Computed values

YbIn(110) [Pm-3m] on a LaAlO₃(11-20) [R-3c] substrate | r2SCAN+rVV10 with HSE06 band edges (remark: this method failed a lab check: a barrier's change between two metals on one substrate) | φBn: 0.74 eV | φBp: 4.51 eV
NbCr2 on Ga2AsP(110) | r2SCAN with HSE06 band edges (remark: this method failed its lab check) | φBn: 0.68 eV | φBp: 1.13 eV
Ba(110)/rock salt-type CaO(001) interface | r2SCAN+rVV10 with HSE06 band edges | φBn: 1.38 eV
P63/mmc Re(10-11) on P2/c YTaO4(001) | r2SCAN+rVV10 with HSE06 band edges (remark: this method failed a lab check: a barrier's change between two metals on one substrate) | φBn: 1.33 eV | φBp: 4.30 eV
Sc₃In/Si(001) interface | r2SCAN with HSE06 band edges (remark: this method failed its lab check) | φBn: 0.16 eV | φBp: 0.96 eV
Mo₅Si₃(100) [I4/mcm] on a Ca₄Sb₂O(001) [I4/mmm] substrate | r2SCAN+rVV10 with HSE06 band edges (remark: this method failed a lab check: a barrier's change between two metals on one substrate) | φBn: 0.761 eV | φBp: 0.603 eV
Ni2Ge on CdSe(000-1) | r2SCAN with HSE06 band edges (remark: this method failed a lab check: a barrier's change between two contacts on one III–V crystal; this method failed a lab check: a barrier's change between two nitrides or other such compounds on Si or Ge) | φBn: 0.13 eV | φBp: 1.29 eV
Al(100) [Fm-3m] on a NaMgAs(101) [P4/nmm] substrate, coincidence cell 3 | r2SCAN+rVV10 with HSE06 band edges (remark: this method failed a lab check: a barrier's change between two metals on one substrate) | φBn: 0.971 eV | φBp: 0.784 eV
ZrN(100) [Fm-3m] on a HfO₂(100) [Pca2₁] substrate | r2SCAN+rVV10 with HSE06 band edges (remark: this method failed a lab check: a barrier's change between two metals on one substrate) | φBn: 1.19 eV | φBp: 4.86 eV
Ir(111)/SiO₂(001) (α-cristobalite type) interface | r2SCAN+rVV10 with HSE06 band edges | φBn: 3.98 eV
Ag(100) [Fm-3m] on a MgS(100) [Fm-3m] substrate | r2SCAN+rVV10 with HSE06 band edges (remark: this method failed a lab check: a barrier's change between two metals on one substrate) | φBn: 1.47 eV | φBp: 2.37 eV
Ag₃Sb/AlGaAs₂(001) interface | r2SCAN with HSE06 band edges (remark: this method failed its lab check) | φBn: 1.20 eV | φBp: 0.54 eV
Pmmn Cu3Ge(100) on Pnma YFeO3(110) | r2SCAN+rVV10 with HSE06 band edges (remark: this method failed a lab check: a barrier's change between two metals on one substrate) | φBn: 1.03 eV | φBp: 2.60 eV
Pm-3m SrMg(110) on Amm2 BaTiO3(100) | r2SCAN+rVV10 with HSE06 band edges (remark: this method failed a lab check: a barrier's change between two metals on one substrate) | φBn: 0.11 eV | φBp: 3.40 eV
MnCoSi/3C-SiC(001) interface | r2SCAN with HSE06 band edges (remark: this method failed its lab check) | φBn: 0.21 eV | φBp: 2.01 eV
Hf(0001)/single-layer ZrNCl contact | r2SCAN+rVV10 with HSE06 band edges (remark: the sheet didn't stay whole; this method failed a lab check: a barrier's change between two contacts, against spectra) | φBn: -0.271 eV | φBp: 3.15 eV
P4/mmm MnIr(110) on F-43m GaAs(110) | r2SCAN+rVV10 with HSE06 band edges (remark: this method failed a lab check: a barrier's change between two metals on one substrate) | φBn: 0.53 eV | φBp: 0.78 eV
ReSi/H-terminated diamond(001) interface | r2SCAN with HSE06 band edges (remark: this method failed its lab check) | φBn: 4.91 eV | φBp: 0.39 eV
amorphous Y0.6La0.4O1.5 on GaN | r2SCAN with hybrid band edges (remark: a learned potential made the glass; this method failed a lab check: barrier for electrons) | conduction band offset (Y₀.₆La₀.₄O₁.₅ minus GaN): 1.55 eV
Nb₅B₆(010) [Cmmm] on a LaSF(001) [P4/nmm] substrate | r2SCAN+rVV10 with HSE06 band edges (remark: this method failed a lab check: a barrier's change between two metals on one substrate) | φBn: -0.11 eV | φBp: 2.47 eV
TaC(100)/single-layer WS₂ contact | r2SCAN+rVV10 with HSE06 band edges (remark: this method failed a lab check: a barrier's change between two contacts, against spectra) | φBn: 0.218 eV | φBp: 1.85 eV
TaC/Ga₂AsSb(001) interface | r2SCAN with HSE06 band edges (remark: this method failed a lab check: a barrier's change between two contacts on one III–V crystal; this method failed a lab check: a barrier's change between two nitrides or other such compounds on Si or Ge) | φBn: 0.05 eV | φBp: 0.36 eV
NiGe(001)/Ge(001) interface with N substituted for Ge, 1.03×10¹⁴/cm² | r²SCAN (remark: another sort of site lies lower; the Fermi level reaches a band edge; an idealized interface; this method failed its lab check) | Schottky barrier height for electrons: 0.30 eV | hole Schottky barrier height: 0.05 eV
ScNi/H-terminated diamond(110) interface | r2SCAN with HSE06 band edges (remark: this method failed its lab check) | φBn: 4.33 eV | φBp: 0.97 eV